Simulation summary

Within DFT-HSE06, Ba4IrAuBr2 (P2/m) is found to have a computed Eg of 0.00 eV.

Ba2ZnBiP (P21/m) (for T = 300 K) was studied in r2SCAN+rVV10, where its lattice contribution to the thermal conductivity parallel to a equals 0.98 W/(m·K), its lattice thermal conductivity κl in the b direction equals 2.7 W/(m·K) and its κL,c equals 1.1 W/(m·K).

Within SevenNet-l3i5 (machine-learned potential), Ta2Si3C5 (P3m1) (under uniaxial strain of -1.5% in the [0001] direction) is found to have an average volume per atom of 11.9 Å³ per atom.

Within DFT-r2SCAN, FrPt(SO4)2 (P-1) is found to have a number of 5d electrons per platinum atom in filled states of 8.0, a DOS-weighted average of E − E_VBM over occupied Pt 5d states of -1.99 eV, a number of 3p electrons per sulfur atom in filled states of 1.3, a DOS-weighted average of E − E_VBM over occupied S 3p states of -6.58 eV, a number of 2p electrons per oxygen atom in filled states of 4.8 and a DOS-weighted average of E − E_VBM over occupied O 2p states of -3.52 eV.

Within Boltzmann equation in r2SCAN+U, Gd3YV4O16 (C222) is found to have a relative contribution of phonon coherences to the lattice thermal conductivity at 300 K (BTE, r2SCAN+U) of 8.87 % and a mean relative phonon linewidth at 300 K (BTE, r2SCAN+U) of 2.19 %.

Within mBEEF, Ga3AlSb4 (Amm2) is found to have an average volume per atom of 29.1 Å³ per atom.

amorphous SnO2-ZnO-In2O3 (molar ratio 61.7:31.9:6.4) was studied in r2SCAN+rVV10 (remark: a learned potential made the glass), where its density equals 6.435 g/cc, its modulus of elasticity in tension equals 115.904 GPa, its mean cation coordination number equals 5.382, its average bond length equals 2.064 Å and its formation energy equals -1.720 eV/atom.

Within r2SCAN with HSE06 band edges, a Sr vacancy defect in Sr3Ta6Si4O26 (P-62m) is found to have a double donor level (+/2+) above Ev of 0.36 eV and a double donor level (+/2+) below Ec of 4.35 eV.

Within DFT-r2SCAN, CaMg2SbN (P4/mmm) is found to have a single-crystal elastic constant C11 of 142 GPa, a single-crystal elastic constant C12 of 64.1 GPa, a single-crystal elastic constant C13 of 28.3 GPa, a single-crystal elastic constant C33 of 155 GPa, a single-crystal elastic constant C44 of 59.7 GPa and a single-crystal elastic constant C66 of 95.9 GPa.

BaSrZn10 (Pmmm) was studied in DFT-r2SCAN, where its density of states at the Fermi level equals 0.37 per eV per atom.

Hf(BH4)4 (P-43m) was studied in DFT-HSE06, where its computed direct band gap equals 6.74 eV, its computed band gap in the presence of spin-orbit coupling equals 6.71 eV and its computed minimum vertical band gap in the presence of SOC equals 6.71 eV.

the GaAs(110)/YGa interface was studied in r2SCAN with HSE06 band edges (remark: this method failed its lab check), where its Schottky barrier Φn equals 0.22 eV and its Schottky barrier Φp equals 1.01 eV.